First-principles data

crystal & space group & case & theory & remark & calculated energy band gap [eV] \\
\hline
K$_2$NaO$_3$N & I4cm, #108 & - & DFT (r2SCAN) & - & 0.73 \\
Hf$_2$N$_2$Se & P6$_3$/mmc, #194 & - & GW (G₀W₀@r2SCAN) & - & 1.60 \\
Gd$_8$Pb$_3$O$_8$ & C2/m, #12 & - & DFT (r2SCAN) & - & 0.00 \\
Tl$_2$Te & P$\bar{3}$m1, #164 & +4.5% biaxial strain in the (0001) plane, other dimensions held & hybrid DFT (HSE06) & doubtful: two programs disagree under PBEsol & 0.70 \\
CdHg$_3$S$_2$Se$_2$ & Cmm2, #35 & - & hybrid DFT (HSE06) & - & 0.45 \\
HfCoF$_6$ & R$\bar{3}$m, #166 & - & hybrid DFT (HSE06) & - & 5.15 \\
NpLaCl$_6$ & P$\bar{6}$, #174 & - & hybrid DFT (HSE06) & - & 3.89 \\
NbHfLaO$_5$ & Cmc2$_1$, #36 & - & DFT (r2SCAN) & - & 1.62 \\
In$_2$Ba$_2$Se$_5$ & Pbca, #61 & on the r2SCAN+rVV10 structure & r2SCAN0 & - & 3.31 \\
NbZnBa$_2$O$_6$ & Fm$\bar{3}$m, #225 & - & hybrid DFT (HSE06) & - & 0.00 \\
NbAcBa$_2$O$_6$ & R$\bar{3}$, #148 & - & DFT (r2SCAN) & - & 3.73 \\
PuLiKO$_3$ & P2$_1$/m, #11 & - & hybrid DFT (HSE06) & - & 2.65 \\
Ti$_3$MnSr$_4$O$_{12}$ & Im$\bar{3}$m, #229 & - & hybrid DFT (HSE06) & - & 3.04 \\
LaBr2F & P63/mmc & - & DFT (r2SCAN) & - & 4.20 \\
BeHg$_3$Se$_4$ & I$\bar{4}$2m, #121 & - & G0W0 with spin-orbit coupling & - & 0.65 \\
PbS$_2$ & I4/mcm, #140 & - & GW (G₀W₀@HSE06) & - & 0.84 \\
Ga$_5$NiLu & P4/mmm, #123 & +1.5% biaxial strain in the (001) plane & hybrid DFT (HSE06) & - & 0.00 \\
IrTi$_6$N$_4$ & Cmcm, #63 & - & hybrid DFT (HSE06) & - & 0.00 \\
Au$_4$Pd$_4$Hf & I4/mmm, #139 & - & hybrid DFT (HSE06) & - & 0.00 \\
AmNp$_3$O$_8$ & R$\bar{3}$m, #166 & - & hybrid DFT (HSE06) & - & 0.00 \\
NaLiBe2P2 & P-3m1 & - & hybrid DFT (HSE06) & - & 2.28 \\
CsAlS3 & Cc & - & hybrid DFT (HSE06) & - & 3.64 \\
Rb$_2$H$_2$Cl$_3$F & Fmm2, #42 & - & hybrid DFT (HSE06) & - & 6.16 \\
BaBe2N2 & I4/mcm & - & DFT (PBEsol) & - & 1.24 \\